DFT results

| Formula | Space group | Method | Result |
|---|---|---|---|
| hafnon (HfSiO4) | - | PBEsol | volume of the unit cell (24 atoms) 260.6 Å³ |
| Hf2PbC | P63/mmc | PBEsol | cell volume 140.5 Å³; number of atoms in the cell 8; volume per atom 17.56 Å³ |